Calculated properties

Within r²SCAN, the (021) surface of PtGeSe in Pca21 (ending in Se over Pt, Se, half a plane of Ge, Pt and Se and, on the other side, ending in Se over Pt, half a plane of Ge, Se, Pt, 2 Ge and Se) is found to have an avg. surface energy γs of 1.02 J/m2 and a directionally averaged mean tensile surface stress f of 0.7 N/m.
Within r²SCAN, Cu2Au2Bi in P4/mbm, #127 is found to have a formation enthalpy of 0.08 eV atom⁻¹.
Within r²SCAN, the (021) surface of LaBi2 in Cmcm is found to have a r2SCAN energy change on adsorption of NH3 without dissociation of -0.86 eV.
Within r²SCAN, Zr2NiGe2 in C2/m, #12 is found to have a formation enthalpy of -0.84 eV atom⁻¹.
Eu2GaO3F in P4/nmm, #129 was studied in r²SCAN, where its real relative permittivity (n² − k²) at 633 nm equals 5.2 and its imaginary part of the relative permittivity at 633 nm equals 2.4.
Within PET-OMat-S+D3(BJ) (machine-learned potential), In6TeSe2S3 in P3m1 (-1% uniaxial strain along [11-20]) is found to have an atomic volume of 28.5 A^3/atom.
K2MoH7 in C2/c, #15 was studied in r²SCAN, where its conduction-band effective mass equals 1.60 m0.
SnSbBS4 in P21, #4 was studied in r2SCAN + spin-orbit coupling, where its σ/τ at zero doping and T = 900 K equals 0.00013 ×10¹⁸ per Ω m s.
Substitutional B on the Ge site in high-temperature germanium disulfide was studied in the study of a defect (r2SCAN+rVV10, along one configuration coordinate), where its defect emission linewidth (FWHM) at room temperature equals 0.51 eV and its HR factor of the defect equals 19.9.
the BaAl2Si3O4N4(110) surface in Cmc21, #36 (top layer Ba, then N) was studied in r²SCAN, where its outward relaxation of surface Ba atoms relative to the slab center equals -0.57 Å.
the type-I clathrate Ba4Cu3Ge20(110) surface (top layer half a layer of BaCu, then Ge) was studied in r²SCAN, where its WF equals 3.98 eV.
Within r2SCAN + spin-orbit coupling, Ag9GaS6 in P1, #1 (remark: The undoped crystal's own electrons and holes change the coefficient by 10 μV/K or more up to 10¹⁹ per cm³ at 600 K and up to 10²⁰ at 900 K, and the second set's often at heavier doping and lower temperature too. Those values, of which some even have their sign reversed, hang on the gap, and on giving electrons and holes the same relaxation time. r2SCAN usually makes a gap too narrow. HSE06 gives these bands a gap of 0.89 eV) is found to have a σ/τ (undoped, best-conducting axis, 300 K) of 0.0022 ×10¹⁸ per Ω m s, a σ/τ (undoped, best-conducting axis, 600 K) of 0.20 ×10¹⁸ per Ω m s, a σ/τ (undoped, best-conducting axis, 900 K) of 1.1 ×10¹⁸ per Ω m s, an undoped electrical conductivity over relaxation time along the second principal axis at room temperature of 0.0018 ×10¹⁸ per Ω m s, an undoped electrical conductivity over relaxation time along the second principal axis at 600 K of 0.17 ×10¹⁸ per Ω m s and an undoped electrical conductivity over relaxation time along the second principal axis at 900 K of 0.93 ×10¹⁸ per Ω m s.
Pd2Au6Bi in C2/m, #12 was studied in r²SCAN, where its R at λ = 450 nm equals 55 %, its R at λ = 550 nm equals 58 %, its R at λ = 633 nm equals 63 % and its R at λ = 650 nm equals 64 %.
Within LAK, Ru2Ir9Co in P4/mmm, #123 is found to have a magnetic moment of 0.20 μB per atom.
Mn4Co2GeSi in P-4m2 was studied in r²SCAN, where its distance between the nearest cobalt and silicon atoms equals 2.50 Å, its distance between the nearest manganese and cobalt atoms equals 2.50 Å, its smallest manganese–manganese separation d_min equals 2.51 Å and its distance between the nearest manganese and germanium atoms equals 2.56 Å.
Within r2SCAN+rVV10, Cr2NbN2 in P-3, #147 is found to have a maximum local magnetic moment of 1.94 Bohr magnetons, a magnetisation μ0M of 0.00 T and a magnitude of the spin polarisation P at the Fermi energy of 0.00 %.
Within r²SCAN, Fe5Co3 in Im-3m is found to have a one-dimensional rms displacement of Fe atoms at 298 K of 0.058 Å and a one-dimensional rms displacement of Co atoms at 298 K of 0.058 Å.
Substitutional N on the O site in pyrochlore lanthanum hafnate (8a site at (0.12, 0.12, 0.12)) was studied in r2SCAN with HSE06 band edges, where its (3+/2+) CTL above the VBM equals 0.67 eV, its (3+/2+) CTL below the CBM equals 5.31 eV, its (0/-) CTL above the VBM equals 1.56 eV and its (0/-) CTL below the CBM equals 4.42 eV.
Within GGA-PBEsol, the Mg3Zr4(0001) surface in P63/m, #176 (9.9 Å thick film) is found to have a surface formation energy of 1.31 J/m2.
the β-(InxGa1−x)2O3 (x = 0.125)/β-Ga2O3 heterojunction grown on β-In0.25Ga1.75O3(−201) was studied in a dielectric-dependent hybrid + spin-orbit coupling (remark: this method failed a lab check: barrier for holes), where its valence-band edge of the first layer above that of the second layer equals 0.057 eV.
Y3Mg3Zn2Al in P-62m, #189 was studied in r²SCAN, where its DOS at the Fermi level equals 0.71 per eV per atom.
Within r2SCAN with HSE06 band edges, substitutional N on the P site in PtSi3P2 in P1, #1 (1a (0.94, 0.56, 0.6), allowed μi giving the lowest defect ΔHf) is found to have a defect formation energy at mid-gap of 1.55 eV.
Al4GeO8 in C2/m, #12 (300 K) was studied in r²SCAN, where its lattice thermal conductivity along the a axis equals 16 W/mK, its lattice thermal conductivity along the b axis equals 41 W/mK and its κL along c equals 20 W/mK.
Within r²SCAN, CuAg12Au5 in C2/m is found to have an atomic volume of 17.0 A^3/atom.
Within HSE, MnSb2O6Te in C2/c, #15 is found to have a max. abs. magnetic moment per Mn atom (within atomic spheres) of 4.13 Bohr magnetons.
SiS2 in P6322 was studied in optB86b-vdW, where its hole effective mass mh* harmonically averaged over directions equals 0.848 m0.
Within r2SCAN+rVV10, C18H28N2O2 in P-1 is found to have an effective hole mass parallel to a of 3.2 m0.
zinc orthoborate in P-1, #2 was studied in r²SCAN, where its elastic stiffness C24 equals -7.0 GPa, its elastic stiffness C25 equals -3.6 GPa, its elastic stiffness C26 equals -44.8 GPa, its elastic stiffness C34 equals -14.8 GPa, its elastic stiffness C35 equals -12.3 GPa and its elastic stiffness C36 equals -13.7 GPa.
Within r2SCANh, Cu16Zn8GeSi8Te15S16 in P1, #1 is found to have an atomic volume of 21.8 A^3/atom.
CsTcF5 in Pmc21, #26 was studied in r²SCAN, where its largest spin magnetic moment in an atom-centered sphere equals 1.64 Bohr magnetons, its average spin splitting in the highest 1 eV of occupied states equals 0.001 eV and its average spin splitting within 1 eV above the conduction band minimum equals 0.00 eV.
ordered Cd0.5Zn0.5Te in P3m1, #156 was studied in HISS, where its theoretical bandgap equals 2.00 eV.
Within HSE, Li2CuTaS4 in Pmn21, #31 is found to have a theoretical smallest direct gap of 2.75 eV, a theoretical band gap including spin-orbit coupling of 2.73 eV and a theoretical minimum direct band gap with spin-orbit coupling of 2.73 eV.